Computed values

## InGa4Al3P8 in R3m
PBEsol results
unit cell volume (hexagonal axes): 1002 Å³
number of formula units Z: 3
volume per atom: 20.87 Å³

## rhombohedral YGaS2 in #166
r2SCAN results
unit cell volume (hexagonal axes): 287.6 Å³
number of atoms in the cell: 12
volume per atom: 23.97 Å³

## trigonal AlBPSb in #156
PET-MAD-S 1.6 (machine-learned potential) results
unit cell volume (4 atoms): 78.07 Å³

## cubic Zr3TiAg4In4 in #215
HSE06 results
unit cell volume: 265.4 Å³
number of formula units Z: 1

## tetragonal K2BaTa2O7 in #139
PBEsol results
unit cell volume (Z = 2): 350.7 Å³

## tetragonal HfSnS4 in #119
r2SCAN results
unit cell volume (Z = 2): 303.9 Å³
volume per atom: 25.32 Å³

## Al in Im-3m
MACE-MPA-0 (machine-learned potential) results
unit cell volume (2 atoms): 33.58 Å³

## monoclinic Y3AsSe2 in #12
HSE12s results
unit cell volume (Z = 2): 287.5 Å³
volume per atom: 23.95 Å³

## trigonal Mg2CdS3 in #164
r2SCANh results
unit cell volume: 110.9 Å³
number of atoms in the cell: 6
volume per atom: 18.48 Å³

## hexagonal TaMoCo6 in #187
PET-OMat-S (machine-learned potential) results
unit cell volume (Z = 1): 93.84 Å³

## cubic lithium zinc nitride in #216
AM05 results
unit cell volume: 114.5 Å³
number of atoms in the cell: 12
volume per atom: 9.540 Å³

## monoclinic Cu3AgCd2Si2O4Te4 in #5
r2SCAN results
unit cell volume: 746.6 Å³
number of atoms in the cell: 32

## monoclinic Rb2Hg2SnBr8 in #12
r2SCAN+rVV10 results
unit cell volume (26 atoms): 869.2 Å³

## CoGeTe in Pbca
MACE-MPA-0 (machine-learned potential) results
unit cell volume: 433.8 Å³
number of atoms in the cell: 24

## trigonal Hf2CI2 in #164
r2SCAN results
unit cell volume (Z = 1): 115.8 Å³

## monoclinic lanthanum scandate in #11
MACE-MPA-0 (machine-learned potential) results
unit cell volume: 162.7 Å³
number of formula units Z: 2

## SrAl2TiO6 in R32
rigid-ion Morse (force field) results
unit cell volume (hexagonal axes): 317.1 Å³
number of formula units Z: 3

## orthorhombic Y12ZrPd12Sn11 in #38
r2SCAN results
unit cell volume (Z = 4): 3149 Å³

## tetragonal Al4GaAs5 in #82
PBEsol results
unit cell volume (20 atoms): 457.7 Å³

## hexagonal TaVN2 in #174
RPBE results
unit cell volume (Z = 3): 129.8 Å³

## tetragonal PdB in #141
r2SCAN results
unit cell volume: 169.1 Å³
number of formula units Z: 8

## hexagonal TiSiC2 in #186
PET-MAD-S 1.6 (machine-learned potential) results
unit cell volume (Z = 2): 93.52 Å³
volume per atom: 11.69 Å³

## rhombohedral NaBe4P3 in #166
SCAN+rVV10 results
unit cell volume (hexagonal axes, Z = 3): 339.9 Å³
volume per atom: 14.16 Å³

## titanium dioxide-II
PBE results
unit cell volume (12 atoms): 126.1 Å³